[r2SCAN meta-GGA] Heusler Co2ZrSn (Fm-3m): L* (CIELAB colour) = 76, a* coordinate in CIELAB color space = 4, CIE b* = -2, C* (CIELAB color) = 5
[r2SCAN meta-GGA] MgNa2GeO4 (Pc, No. 7): wavenumber of the most intense infrared band = 738 cm-1, intensity of the strongest infrared line = 476 km/mol, total infrared absorption intensity = 3265 km/mol, highest LO frequency of the IR-active modes = 816 cm-1
[r2SCAN+rVV10] barium scandium telluride (BaSc2Te4) (Cmcm, No. 63): EFG V_zz (Ba) = 6.15 ×10²¹ V/m², electric field gradient asymmetry η at the barium nucleus = 0.06, absolute value of eQV_zz/h at the barium nucleus = 35.1 MHz, highest Ba NQR frequency = 17.6 MHz, EFG V_zz (Sc) = -2.52 ×10²¹ V/m², electric field gradient asymmetry η at the scandium nucleus = 0.25
[optPBE-vdW] In6NP4As (P3m1, No. 156): wavenumber of the lowest-lying optical phonon at the Brillouin zone centre (negative if imaginary) = 32.46 cm-1
[HSE06 hybrid DFT] V(PO4)F (C2/c): ion-clamped dielectric constant = 3.79, refr. index = 1.95, Δn = 0.342, sub-gap reflectivity R = 0.103, electronic part of the polarisability (α_el) = 9.32 Å³ per formula unit
[r2SCAN meta-GGA] intermetallic Nb2CoAl3 (P63/mmc, No. 194), (10-10)-oriented surface, thickness t = 13.3 Å: average DOS within approximately ±0.2 eV of the Fermi level = 0.591 states/eV per atom
[r2SCAN meta-GGA] Zr6TiAl5 (Immm): formation energy per atom = -0.40 eV atom⁻¹
[HSE06+SOC] MoLuO4Cl (P-1, No. 2), electron transport: thermopower at 900 K for a doping level of 1e+18 cm⁻³ = -728 μV/K, thermopower at 900 K for a doping level of 1e+19 cm⁻³ = -530 μV/K, thermopower at 900 K for a doping level of 1e+20 cm⁻³ = -334 μV/K, thermopower at 900 K for a doping level of 1e+21 cm⁻³ = -155 μV/K
[r2SCAN+rVV10] Th3As4 (I-43d): formation energy relative to the convex hull = 0.0 meV per atom, E_coh = 6.04 eV atom⁻¹, crystal density = 9.47 g/cm3, spin-orbit-corrected formation energy per atom = -1.567 eV atom⁻¹
[r2SCAN meta-GGA] Nb4GeB2As (P-6m2, No. 187): worst-axis resistivity scaling figure of merit ρ_0 × λ = 28.1 ×10⁻¹⁶ Ω m²
[r2SCAN meta-GGA] BaEr2Si3O10 (P21/m): O 2p PDOS per atom integrated over occupied states = 5.1, centre of gravity of the occupied O 2p states with respect to the top of the valence band = -2.30 eV
[HSE06 hybrid DFT] CoS2O6F2 (P-3), sheet, 1 layer: largest single-site spin moment (m_max) = 2.767 μ_B
[TM] ordered Mo0.75W0.25S3 (P4, No. 75) (remark: doubtful: it includes the strain energy of another functional's geometry): E_mix (ref. WS3 and MoS3, both P4/ncc) = -0.172 meV per atom
[r2SCAN meta-GGA] GaN(000-1) with a VPd3 overlayer: interfacial energy γ = 1.22 J/m²
[r2SCAN meta-GGA] zirconium titanium gallium carbide (Zr4Ti2Ga3C3) (C2/c, No. 15): Fermi-level DOS projected onto Zr 4d orbitals (per eV per Zr atom) = 0.60, Fermi-level DOS projected onto Ti 3d orbitals (per eV per Ti atom) = 0.60, Fermi-level DOS projected onto Ga 4s orbitals (per eV per Ga atom) = 0.024, Fermi-level DOS projected onto Ga 4p orbitals (per eV per Ga atom) = 0.31, Fermi-level DOS projected onto C 2p orbitals (per eV per C atom) = 0.063
[DFT (PBEsol)] intermetallic MnIr3Al2 (P-3m1, No. 164), at p = 5 GPa: (V − V_0)/V_0 = -1.894 %
[r2SCAN+rVV10] thallium vanadium oxide (Tl5VO5) (P1, No. 1), without spin polarization: incompressibility = 30 GPa
[r2SCAN+SOC] WTe2 (R3m), holes (remark: The undoped crystal's own electrons and holes change the coefficient by 10 μV/K or more up to 10¹⁹ per cm³ at 900 K, and the second set's often at heavier doping and lower temperature too. Those values hang on the gap, and on giving electrons and holes the same relaxation time. r2SCAN usually makes a gap too narrow. HSE06 gives these bands a gap of 0.96 eV): thermopower at 900 K for a doping level of 1e+18 cm⁻³ = 58 μV/K, thermopower at 900 K for a doping level of 1e+19 cm⁻³ = 405 μV/K, thermopower at 900 K for a doping level of 1e+20 cm⁻³ = 253 μV/K, thermopower at 900 K for a doping level of 1e+21 cm⁻³ = 105 μV/K
[r2SCAN meta-GGA] intermetallic Cu3Zn (I4/mmm, No. 139): L* (CIELAB colour) = 90, a* coordinate in CIELAB color space = 3, CIE b* = 23, C* (CIELAB color) = 23
[r2SCAN meta-GGA] intermetallic CoAg6Sn (P3, No. 143): volume per atom = 17.2 Å^3/atom
[r2SCAN+U] Fr2NiF4 (I4/mmm): modulus of the Ni atomic spin moment with SO coupling = 1.73 μ_B
[DFT (PBEsol)] intermetallic Ru2Ga3 (I4/mmm, No. 139): wavenumber of the lowest-lying optical phonon at the Brillouin zone centre (negative if imaginary) = 111.4 cm-1, phonon-limited basal-plane resistivity at 300 K = 18.43 μΩ·cm, ρ_ph(300 K) along c = 42.43 μΩ·cm, EPC constant λ = 0.433, electronic mean free path at T = 300 K = 6.739 nm
[LDA (VWN)] intermetallic Nb6GaPt (Pm-3, No. 200): average DOS within approximately ±0.4 eV of the Fermi level = 1.182 states/eV per atom
[r2SCAN meta-GGA] GaB4P4Sb (Imm2, No. 44): wavenumber of the lowest-lying optical phonon at the Brillouin zone centre (negative if imaginary) = 103.2 cm-1
[r2SCAN meta-GGA] Pt4Cu5Ag (Pmmm): EFG V_zz (Ag) = -6.27 ×10²¹ V/m², electric field gradient asymmetry η at the silver nucleus = 0.28
[HSE06 hybrid DFT] intermetallic Ti3Mo5 (C2/m, No. 12), (010)-oriented surface, thickness t = 6.7 Å (remark: doubtful: it includes the strain energy of another functional's geometry): surface energy per unit area = 2.72 J/m²
[r2SCAN+SOC] intermetallic MnPdPtCu (F-43m, No. 216): Cu orbital moment for magnetization along [1 −1 1] = -0.001 μ_B, Pd orbital moment for magnetization along [110] = 0.008 μ_B
[r2SCAN+rVV10] barium scandium aluminum sulfide (Ba2ScAlS5) (Cmc21, No. 36), temp. 300 K: phonon thermal conductivity (κ_ph) = 2.7 W m⁻¹ K⁻¹, κ_L (isotopically pure) = 2.7 W m⁻¹ K⁻¹, lattice thermal conductivity κ_L for 100 nm grains = 1.9 W m⁻¹ K⁻¹, lattice heat diffusivity = 1.8 mm²/s, constant-volume volumetric heat capacity ρc_v = 1.52 MJ/(m³ K), mode-heat-capacity-weighted average anharmonic linewidth as a percentage of frequency = 1.6
[r2SCAN meta-GGA] hafnium zirconium nitride (Hf3Zr6N) (Cmc21, No. 36): Fermi-level density of states = 0.67 per eV per atom
[HSEsol] magnesium tantalum copper arsenide (Mg2TaCu3As4) (P-42m, No. 111): volume per atom = 20.1 Å^3/atom
[r2SCAN+rVV10] barium gold antimonide (BaAu3Sb) (Cmcm, No. 63), recoil-free γ-ray resonance absorption by antimony-121: Sb isomer shift relative to InSb = 0.14 mm/s, quadrupolar coupling constant at the Sb nucleus = 0.99 mm/s, EFG V_zz (Sb) = -2.25 ×10²¹ V/m², electric field gradient asymmetry η at the antimony nucleus = 0.70
[r2SCAN meta-GGA] potassium thorium tungsten oxide (K2ThW3O12) (R-3m, No. 166): formation energy per atom = -2.59 eV atom⁻¹